Calculated properties

Sr3Hf2TaO9 (P-3m1, trigonal) by SevenNet-0 (machine-learned potential) -> volume of the conventional unit cell 209.4 Å³, number of formula units Z 1, volume per atom 13.96 Å³
CuAl5 (P2/m, monoclinic) by MACE-MPA-0 (machine-learned potential) -> volume of the unit cell 93.26 Å³, number of atoms in the cell 6
Ba2Ga3Al4Si (P-4m2, tetragonal) by SG4 -> unit cell volume 217.2 Å³, number of formula units Z 1, volume per atom 21.72 Å³
Sr2ZnO2Br2 (I4/mmm, tetragonal) by HSEsol -> volume of the conventional unit cell (14 atoms) 272.0 Å³
RhPdPt2 (P4/mmm, tetragonal) by r²SCAN -> cell volume V (Z = 1) 59.40 Å³
Cu2V2Te3 (P6_3/mmc, hexagonal) by r²SCAN -> volume of the conventional unit cell 299.9 Å³, number of atoms in the cell 14
C14H4S12 (P2_1, monoclinic) by rVV10 -> conventional cell volume (Z = 2) 944.2 Å³
PdIn2 (I4/mcm, tetragonal) by HSE06 -> volume of the unit cell 247.8 Å³, number of formula units Z 4, volume per atom 20.65 Å³
Hg3AsS4Cl (P6_3mc, hexagonal) by r2SCAN+rVV10 -> cell volume (18 atoms) 433.8 Å³
W4MoC4 (I4/m) by r2SCAN+rVV10 -> volume of the unit cell (Z = 2) 197.3 Å³
PtNi3Si4 (Pm, monoclinic) by r²SCAN -> unit cell volume (8 atoms) 101.9 Å³
NiAs-type PtSn by TPSS -> unit cell volume (Z = 2) 81.42 Å³
FePtNi6 (Fm-3m, cubic) by PBE -> volume of the unit cell 374.8 Å³, number of atoms in the cell 32
SrCoSi3 (I4mm, tetragonal) by r²SCAN -> unit cell volume 167.8 Å³, number of formula units Z 2
ZrWS4 (P2/m, monoclinic) by r2SCAN+D3(BJ) -> unit-cell volume (Z = 1) 118.7 Å³, volume per atom 19.78 Å³
Ti6Nb2VZn3 (Cmmm, orthorhombic) by SOGGA11 -> cell volume 407.6 Å³, number of atoms in the cell 24
MgTa2Mn (P4/nmm, tetragonal) by r²SCAN -> unit cell volume (32 atoms) 555.8 Å³, volume per atom 17.37 Å³
Ca2VGe2O8 (P4bm, tetragonal) by PBE+U -> volume of the unit cell 381.2 Å³, number of formula units Z 2
CoSb6Se2 (P-62m, hexagonal) by PET-OMat-S (machine-learned potential) -> volume of the conventional unit cell (9 atoms) 224.0 Å³
Cs2OsO2F4 (C2/m) by PBEsol -> unit cell volume 334.5 Å³, number of atoms in the cell 18
HfZrTi2Fe2Ru2 (P-4m2) by r²SCAN -> conventional cell volume 120.1 Å³, number of formula units Z 1
MgMn2MoO6 (Pna21) by r2SCAN+U -> conventional cell volume (Z = 4) 459.6 Å³
InGa3TeSe3 (P3m1, trigonal) by PET-OMAD-S+D3(BJ) (machine-learned potential) -> unit cell volume 202.1 Å³, number of formula units Z 1
thortveitite-type Mn2P2O7 (C2/m, monoclinic) by r2SCAN+U -> volume of the unit cell (Z = 2) 253.7 Å³